C28H24N2S2 (space group #2) / r2SCAN+rVV10 / conduction-band density-of-states effective mass: 6.8 m_0 / conduction band effective density of states Nc at 300 K: 4.4e+20 cm⁻³ / energy separation to the next conduction band: 1.01 eV / hole effective mass mh*: 4.5 m_0 / hole density-of-states effective mass: 3.4 m_0 / effective DOS Nv (T = 300 K): 1.6e+20 cm⁻³
As2 Cd1 O8 Th1 (space group #119) / r²SCAN / conduction-band density-of-states effective mass: 0.41 m_0 / conduction band effective density of states Nc at 300 K: 6.6e+18 cm⁻³ / energy separation to the next conduction band: 2.06 eV / hole effective mass mh*: 3.5 m_0 / hole density-of-states effective mass: 11 m_0 / effective DOS Nv (T = 300 K): 8.9e+20 cm⁻³
Ba1 Cr1 N4 Pu1 (space group #2) / r²SCAN / conduction-band density-of-states effective mass: 6.1 m_0 / conduction band effective density of states Nc at 300 K: 3.8e+20 cm⁻³ / spacing of the two lowest conduction bands in the spin channel of the CBM: 0.06 eV / separation between the spin-up and spin-down conduction band minima: 0.81 eV / hole effective mass mh*: 4.7 m_0 / hole density-of-states effective mass: 3.1 m_0
H1 La1 O5 S1 (space group #14) / r²SCAN / conduction-band density-of-states effective mass: 37 m_0 / conduction band effective density of states Nc at 300 K: 5.6e+21 cm⁻³ / energy separation to the next conduction band: 0.00 eV / hole effective mass mh*: 2.8 m_0 / hole density-of-states effective mass: 5.6 m_0 / effective DOS Nv (T = 300 K): 3.3e+20 cm⁻³
Be2 Mg1 S3 (space group #9) / r²SCAN / conduction-band density-of-states effective mass: 0.41 m_0 / conduction band effective density of states Nc at 300 K: 6.7e+18 cm⁻³ / energy separation to the next conduction band: 1.83 eV / hole effective mass mh*: 0.95 m_0 / hole density-of-states effective mass: 1.6 m_0 / effective DOS Nv (T = 300 K): 5.2e+19 cm⁻³
K2 O6 Pd2 Zn1 (space group #12) / r²SCAN / conduction-band density-of-states effective mass: 4.0 m_0 / conduction band effective density of states Nc at 300 K: 2e+20 cm⁻³ / energy separation to the next conduction band: 0.35 eV / hole effective mass mh*: 5.3 m_0 / hole density-of-states effective mass: 10 m_0 / effective DOS Nv (T = 300 K): 8.3e+20 cm⁻³
Am1 O4 Rb3 (space group #13) / r²SCAN / conduction-band density-of-states effective mass: 4.2 m_0 / conduction band effective density of states Nc at 300 K: 2.2e+20 cm⁻³ / spacing of the two lowest conduction bands in the spin channel of the CBM: 0.54 eV / separation between the spin-up and spin-down conduction band minima: 2.24 eV / hole effective mass mh*: 6.1 m_0 / hole density-of-states effective mass: 5.3 m_0
Nb3Se5Cl7 (space group P21/m) / r2SCAN+rVV10 / conduction-band density-of-states effective mass: 9.2 m_0 / conduction band effective density of states Nc at 300 K: 7e+20 cm⁻³ / energy separation to the next conduction band: 0.00 eV / hole effective mass mh*: 1.8 m_0 / hole density-of-states effective mass: 3.4 m_0 / effective DOS Nv (T = 300 K): 1.6e+20 cm⁻³
Cs2 Ge1 H4 (space group #11) / r2SCAN+rVV10 / conduction-band density-of-states effective mass: 1.4 m_0 / conduction band effective density of states Nc at 300 K: 4.2e+19 cm⁻³ / energy separation to the next conduction band: 0.00 eV / hole effective mass mh*: 9.9 m_0 / hole density-of-states effective mass: 13 m_0 / effective DOS Nv (T = 300 K): 1.1e+21 cm⁻³
α-rhombohedral boron / r²SCAN / conduction-band density-of-states effective mass: 3.0 m_0 / conduction band effective density of states Nc at 300 K: 1.3e+20 cm⁻³ / energy separation to the next conduction band: 0.98 eV / hole effective mass mh*: 0.28 m_0 / hole density-of-states effective mass: 0.43 m_0 / effective DOS Nv (T = 300 K): 7.1e+18 cm⁻³; vs expt.: B (β-rhombohedral, R-3m): hole mass = 1.8 m_e
Eu1 La1 O7 Zr2 (space group #74) / r²SCAN / conduction-band density-of-states effective mass: 12 m_0 / conduction band effective density of states Nc at 300 K: 1e+21 cm⁻³ / spacing of the two lowest conduction bands in the spin channel of the CBM: 0.00 eV / separation between the spin-up and spin-down conduction band minima: 3.32 eV / hole effective mass mh*: 4.9 m_0 / hole density-of-states effective mass: 3.2 m_0
Br8 Mn3 V1 (space group #166) / r2SCAN+U+rVV10 / conduction-band density-of-states effective mass: 7.6 m_0 / conduction band effective density of states Nc at 300 K: 5.3e+20 cm⁻³ / spacing of the two lowest conduction bands in the spin channel of the CBM: 0.00 eV / hole effective mass mh*: 8.5 m_0 / hole density-of-states effective mass: 17 m_0 / effective DOS Nv (T = 300 K): 1.7e+21 cm⁻³
perovskite BaZrS3 (space group Pnma) / r2SCAN+rVV10 / conduction-band density-of-states effective mass: 0.52 m_0 / conduction band effective density of states Nc at 300 K: 9.5e+18 cm⁻³ / energy separation to the next conduction band: 0.02 eV / hole effective mass mh*: 1.7 m_0 / hole density-of-states effective mass: 3.4 m_0 / effective DOS Nv (T = 300 K): 1.6e+20 cm⁻³
C16H28N2O5 (space group #1) / r2SCAN+rVV10 / conduction-band density-of-states effective mass: 8.9 m_0 / conduction band effective density of states Nc at 300 K: 6.6e+20 cm⁻³ / energy separation to the next conduction band: 0.63 eV / hole density-of-states effective mass: 19 m_0 / effective DOS Nv (T = 300 K): 2.1e+21 cm⁻³ / splitting of the top two valence bands: 0.45 eV
Eu3 I8 Sn1 (space group #166) / r2SCAN+rVV10 / conduction-band density-of-states effective mass: 0.56 m_0 / conduction band effective density of states Nc at 300 K: 1.1e+19 cm⁻³ / spacing of the two lowest conduction bands in the spin channel of the CBM: 0.75 eV / separation between the spin-up and spin-down conduction band minima: 0.00 eV / hole effective mass mh*: 18 m_0 / hole density-of-states effective mass: 9.1 m_0
KMnF4·H2O (space group #15) / r2SCAN+U / conduction-band density-of-states effective mass: 15 m_0 / conduction band effective density of states Nc at 300 K: 1.4e+21 cm⁻³ / spacing of the two lowest conduction bands in the spin channel of the CBM: 0.00 eV / separation between the spin-up and spin-down conduction band minima: 0.05 eV / hole effective mass mh*: 24 m_0 / hole density-of-states effective mass: 14 m_0
Rb2InHCl6 (space group Cm) / r2SCAN+rVV10 / conduction-band density-of-states effective mass: 0.62 m_0 / conduction band effective density of states Nc at 300 K: 1.2e+19 cm⁻³ / energy separation to the next conduction band: 2.45 eV / hole effective mass mh*: 4.2 m_0 / hole density-of-states effective mass: 9.3 m_0 / effective DOS Nv (T = 300 K): 7.1e+20 cm⁻³
Bi1 Gd1 O6 Ra2 (space group #148) / r²SCAN / conduction-band density-of-states effective mass: 0.66 m_0 / conduction band effective density of states Nc at 300 K: 1.4e+19 cm⁻³ / spacing of the two lowest conduction bands in the spin channel of the CBM: 0.04 eV / hole effective mass mh*: 0.98 m_0 / hole density-of-states effective mass: 3.0 m_0 / effective DOS Nv (T = 300 K): 1.3e+20 cm⁻³
potassium calcium niobate (space group #11) / r²SCAN / conduction-band density-of-states effective mass: 1.1 m_0 / conduction band effective density of states Nc at 300 K: 2.8e+19 cm⁻³ / energy separation to the next conduction band: 0.17 eV / hole effective mass mh*: 3.8 m_0 / hole density-of-states effective mass: 5.2 m_0 / effective DOS Nv (T = 300 K): 2.9e+20 cm⁻³
B1 In2 O12 P3 (space group #176) / r²SCAN / conduction-band density-of-states effective mass: 0.57 m_0 / conduction band effective density of states Nc at 300 K: 1.1e+19 cm⁻³ / energy separation to the next conduction band: 1.32 eV / hole effective mass mh*: 12 m_0 / hole density-of-states effective mass: 12 m_0 / effective DOS Nv (T = 300 K): 1.1e+21 cm⁻³
F6 Fe1 La1 (space group #225) / r2SCAN+U / conduction-band density-of-states effective mass: 41 m_0 / conduction band effective density of states Nc at 300 K: 6.7e+21 cm⁻³ / spacing of the two lowest conduction bands in the spin channel of the CBM: 0.00 eV / hole effective mass mh*: 9.9 m_0 / hole density-of-states effective mass: 14 m_0 / effective DOS Nv (T = 300 K): 1.3e+21 cm⁻³
F8 La1 Pd2 (space group #12) / r²SCAN / conduction-band density-of-states effective mass: 20 m_0 / conduction band effective density of states Nc at 300 K: 2.2e+21 cm⁻³ / spacing of the two lowest conduction bands in the spin channel of the CBM: 0.45 eV / hole effective mass mh*: 17 m_0 / hole density-of-states effective mass: 18 m_0 / effective DOS Nv (T = 300 K): 1.9e+21 cm⁻³
Au2 Ba1 P4 (space group #70) / r²SCAN / conduction-band density-of-states effective mass: 1.0 m_0 / conduction band effective density of states Nc at 300 K: 2.6e+19 cm⁻³ / energy separation to the next conduction band: 0.28 eV / hole effective mass mh*: 0.26 m_0 / hole density-of-states effective mass: 1.7 m_0 / effective DOS Nv (T = 300 K): 5.6e+19 cm⁻³
C5H11NO2 (space group #62) / r2SCAN+rVV10 / conduction-band density-of-states effective mass: 3.0 m_0 / conduction band effective density of states Nc at 300 K: 1.3e+20 cm⁻³ / energy separation to the next conduction band: 0.00 eV / hole effective mass mh*: 26 m_0 / hole density-of-states effective mass: 18 m_0 / effective DOS Nv (T = 300 K): 2e+21 cm⁻³
Ag1 Fe2 N3 Sr2 (space group #15) / r²SCAN / conduction-band density-of-states effective mass: 1.9 m_0 / conduction band effective density of states Nc at 300 K: 6.4e+19 cm⁻³ / spacing of the two lowest conduction bands in the spin channel of the CBM: 0.21 eV / hole effective mass mh*: 1.7 m_0 / hole density-of-states effective mass: 3.8 m_0 / effective DOS Nv (T = 300 K): 1.8e+20 cm⁻³
Rb4 S12 Sr1 U3 (space group #229) / r2SCAN+rVV10 / conduction-band density-of-states effective mass: 7.9 m_0 / conduction band effective density of states Nc at 300 K: 5.5e+20 cm⁻³ / energy separation to the next conduction band: 0.00 eV / hole effective mass mh*: 0.65 m_0 / hole density-of-states effective mass: 3.3 m_0 / effective DOS Nv (T = 300 K): 1.5e+20 cm⁻³
Cs3K(SeO3)2 (space group P-3m1) / r²SCAN / conduction-band density-of-states effective mass: 7.9 m_0 / conduction band effective density of states Nc at 300 K: 5.5e+20 cm⁻³ / energy separation to the next conduction band: 0.00 eV / hole effective mass mh*: 7.6 m_0 / hole density-of-states effective mass: 11 m_0 / effective DOS Nv (T = 300 K): 9.4e+20 cm⁻³
Li2 Nb1 O6 U1 (space group #14) / r2SCAN+U / conduction-band density-of-states effective mass: 1.5 m_0 / conduction band effective density of states Nc at 300 K: 4.8e+19 cm⁻³ / spacing of the two lowest conduction bands in the spin channel of the CBM: 0.12 eV / hole density-of-states effective mass: 40 m_0 / effective DOS Nv (T = 300 K): 6.4e+21 cm⁻³ / E(VB) − E(VB−1) in the spin channel of the valence-band maximum: 0.00 eV
CuZnF4 (space group I-4) / r²SCAN / conduction-band density-of-states effective mass: 27 m_0 / conduction band effective density of states Nc at 300 K: 3.5e+21 cm⁻³ / spacing of the two lowest conduction bands in the spin channel of the CBM: 1.62 eV / separation between the spin-up and spin-down conduction band minima: 1.52 eV / hole effective mass mh*: 23 m_0 / hole density-of-states effective mass: 10 m_0
Cs1 Gd1 Mg1 S3 (space group #63) / r2SCAN+rVV10 / conduction-band density-of-states effective mass: 12 m_0 / conduction band effective density of states Nc at 300 K: 9.8e+20 cm⁻³ / spacing of the two lowest conduction bands in the spin channel of the CBM: 0.00 eV / hole effective mass mh*: 3.6 m_0 / hole density-of-states effective mass: 7.4 m_0 / effective DOS Nv (T = 300 K): 5.1e+20 cm⁻³
Na3 Sb1 Tb2 Te6 (space group #12) / r2SCAN+rVV10 / conduction-band density-of-states effective mass: 2.2 m_0 / conduction band effective density of states Nc at 300 K: 8.4e+19 cm⁻³ / energy separation to the next conduction band: 0.04 eV / hole effective mass mh*: 0.98 m_0 / hole density-of-states effective mass: 3.3 m_0 / effective DOS Nv (T = 300 K): 1.5e+20 cm⁻³
B1 O8 P2 Rb1 Zn1 (space group #2) / r²SCAN / conduction-band density-of-states effective mass: 0.56 m_0 / conduction band effective density of states Nc at 300 K: 1.1e+19 cm⁻³ / energy separation to the next conduction band: 2.05 eV / hole effective mass mh*: 20 m_0 / hole density-of-states effective mass: 17 m_0 / effective DOS Nv (T = 300 K): 1.8e+21 cm⁻³